Computed values

WC-type CrC was studied in r2SCAN, where its atomic volume equals 8.2 Å³/atom. Ti4AuAsN2 (space group P-6m2) was studied in r2SCAN, where its atomic volume equals 13.1 Å³/atom. monoclinic NaGaUO5 (sodium gallium uranium oxide) (space group C2/c) was studied in r2SCAN, where its atomic volume equals 14.6 Å³/atom. Sr3CuAg2As3 (space group R32) was studied in r2SCAN, where its atomic volume equals 24.4 Å³/atom. Within LDA, trigonal KPbTlBr6 (potassium lead thallium bromide) (space group P312) is found to have an atomic volume of 34.4 Å³/atom. Within r2SCAN, Ta3B2 (space group P4/mbm) is found to have an atomic volume of 12.6 Å³/atom. hexagonal HfTa2ZnC2 (hafnium tantalum zinc carbide) (space group P63/mmc) was studied in r2SCAN, where its atomic volume equals 13.7 Å³/atom. cubic TlAgMg2F6 (thallium silver magnesium fluoride) (space group Fm-3m) was studied in r2SCAN, where its atomic volume equals 12.8 Å³/atom. hexagonal La-Au-Sn compound LaAuSn (space group P63mc) (+1% (0001) biaxial strain) was studied in r2SCAN+D3(BJ), where its atomic volume equals 26.0 Å³/atom. tetragonal CuNi3O4 (copper nickel oxide) (space group I4/mcm) was studied in r2SCAN+U+rVV10, where its atomic volume equals 9.2 Å³/atom. Within PBEsol, Na2Ge2BiSbTe6 (space group Cm) is found to have an atomic volume of 29.5 Å³/atom. hexagonal Tb5Sb3 (terbium antimonide) (space group P63/mcm) was studied in r2SCAN+rVV10, where its atomic volume equals 27.3 Å³/atom.